Computed values

W3ZrC4 in R-3m | DFT (LDA) | unit cell volume (hexagonal axes) 254.1 Å³ | number of formula units Z 3 | volume per atom 10.59 Å³
CuPt in P63/mmc | EAM (force field) | unit cell volume (4 atoms) 51.42 Å³
C13H17ClN4O4 in P21 | r2SCAN+rVV10 | unit cell volume (78 atoms) 680.9 Å³
FeSi-type ReSi | PET-MAD (a learned potential that was trained on r2SCAN), at its own relaxed structure and not DFT's | unit cell volume 109.0 Å³ | number of atoms in the cell 8
WNi3P5 in Pmn21 | r2SCAN+rVV10 | unit cell volume 949.7 Å³ | number of atoms in the cell 72
MoWS3Se in Pm | rev-vdW-DF2 | unit cell volume 111.2 Å³ | number of formula units Z 1
Pd11Fe4Ce in C2/m | DFT-PBE | unit cell volume 492.2 Å³ | number of formula units Z 2
2H-WS2 in P63/mmc | DFT (LDA) | unit cell volume (Z = 2) 102.6 Å³
Tl3AsSe2S in Cm | DFT-r2SCAN | unit cell volume 411.2 Å³ | number of formula units Z 2
La6As3P in Cm | SevenNet-0 (machine-learned potential) | unit cell volume 651.1 Å³ | number of formula units Z 2
AuAgPt6 in P4/mmm | DFT (LDA) | unit cell volume (Z = 1) 121.1 Å³
RbCsS in R-3m | vdW-DF | unit cell volume (hexagonal axes) 787.0 Å³ | number of atoms in the cell 18 | volume per atom 43.72 Å³
Hg2Mg2CsAs3 in Pmmm | SG4 | unit cell volume (Z = 1) 210.7 Å³
GaVZr in I4/mmm | PET-OMat-S (machine-learned potential) | unit cell volume (Z = 4) 208.4 Å³
HgMoTi2 in P4/mmm | r2SCAN+rVV10 | unit cell volume (4 atoms) 67.48 Å³
Ru2Ti2C3 in C2/m | HISS | unit cell volume (Z = 2) 153.3 Å³ | volume per atom 10.95 Å³
AuNi2 in I4/mmm | HSE12 (remark: doubtful: it relaxed to a cell whose proportions differ from the given one's by over 8%) | unit cell volume (6 atoms) 82.08 Å³
Hf2Mg2AsP3 in Pm | DFT-HSE06 | unit cell volume 153.2 Å³ | number of formula units Z 1 | volume per atom 19.15 Å³
Hg2PbS2Br2 in I212121 | r2SCAN+rVV10 | unit cell volume (Z = 4) 833.0 Å³
PbTlI3 in Cmcm | DFT-PBE | unit cell volume (Z = 4) 871.4 Å³
NbTaLi2O6 in P4/m | MACE-MPA-0 (machine-learned potential) | unit cell volume 117.2 Å³ | number of atoms in the cell 10 | volume per atom 11.72 Å³
AlZrHf2C2 in P63/mmc | DFT-r2SCAN | unit cell volume 186.0 Å³ | number of atoms in the cell 12
Pt3Nb5 in Cmmm | DFT-r2SCAN | unit cell volume (16 atoms) 269.0 Å³
CuLaCaSe3 in P21/m | DFT-r2SCAN | unit cell volume (Z = 2) 313.4 Å³